Simulation summary

orthorhombic SrCuO2
functional: r²SCAN
site magnetic moment (max.): 0.50 μB
energy of the lowest non-ferromagnetic order relative to the ferromagnetic state: -87 meV per magnetic atom

cubic ordered Mg2Sn0.75Si0.25 (space group #221)
functional: GGA-PBE
S-wave velocity of the polycrystalline material: 2.957 km/s
Debye temperature from elastic wave velocities: 333.9 K

trigonal Mg5TeO6(TeO3)2 (space group #143)
functional: r2SCAN+rVV10
net magnetic moment μ: 0.00 μ_B/atom

trigonal GaBPSb (space group #156), under biaxial strain of +3% in the (0001) plane
functional: GGA-PBEsol
Debye temperature from elastic wave velocities: 427.0 K

tetragonal HfSiC2 (space group #115), under biaxial strain of +1.5% in the (001) plane
functional: GGA-PBEsol
computed band gap: 0.00 eV

scheelite-type BaMoO4
functional: GGA-PBE
net magnetic moment μ: 0.00 μ_B/atom

orthorhombic Co2Ni (space group #62), u: 4.0, j: 0.44, double counting: fixed, kelvin: 600
functional: PBEsol+DMFT at 600 K with U = 4 eV, J = 0.44 eV and a fixed double counting
magnetic-ion share of the DMFT DOS at the gap edge where that share is smaller (0 if gapless or if a wide band sets the gap): 0.0 %

rhombohedral YMo3O6 (space group #146)
functional: r2SCAN+U
ρ: 6.19 g/cm3

cubic TlAg3TiSe4 (space group #215)
functional: a relaxation time of 10 fs in r2SCAN with spin-orbit coupling
n-type PF_max (600 K, τ = 10 fs): 25.7 μW/(cm K²)
p-type power factor maximised over carrier concentration at 600 K for a 10 fs scattering time: 41.0 μW/(cm K²)

rock-salt InP (space group Fm-3m)
functional: GGA-PBEsol
density of states within about 0.2 eV of the Fermi energy: 0.525 states/eV per atom
modulus of rigidity (Hill average): 38.86 GPa
modulus of elasticity (Hill average): 101.2 GPa
elastic stiffness constant C11: 171.3 GPa
elastic stiffness constant C12: 42.21 GPa
elastic stiffness constant C44: 27.31 GPa
experiment: InP (F-43m): shear modulus = 33 GPa; InP (zincblende, F-43m): Young's modulus = 93.8 GPa (isotropic polycrystal average)

A15 Mo3Ge
functional: DFT-LDA
density of states within about 0.4 eV of the Fermi energy: 0.497 states/eV per atom

hexagonal LiCuSb (space group #186)
functional: r²SCAN
E_f: -0.31 eV per atom

ZnWS4 (space group I-4)
functional: HSE
computed band gap: 1.44 eV

NbO2I (space group Pnma)
functional: HSE06+D3
computed Eg^dir: 2.02 eV
bandgap calculated with spin–orbit coupling (SOC): 1.72 eV
ρ: 5.64 g/cm3
decomposition energy ΔEd (compound minus competing phases): -32 meV/atom

BaBi3O5Cl (space group Cm)
functional: HSE
net magnetic moment μ: 0.00 μ_B/atom

hcp Li (space group P63/mmc)
functional: GGA-PBEsol
bulk elastic modulus: 14 GPa
experiment: Li (Im-3m): bulk modulus = 11.6 GPa (isothermal)